compound & space group & theory & result \\
\hline
Ce3ScHf2P6 & C2/m & r²SCAN & unit cell volume 517.2 Å³; number of formula units Z 2; volume per atom 21.55 Å³ \\
CdSb2O4 & P21/m & r²SCAN+rVV10 & unit cell volume (Z = 2) 222.7 Å³; volume per atom 15.91 Å³ \\
NbCo$_{3}$Ge$_{2}$ & P6$_{3}$/mmc & r²SCAN & unit cell volume (12 atoms) 150.2 Å³ \\
bcc Fe & - & WC & unit cell volume 21.87 Å³; number of atoms in the cell 2 \\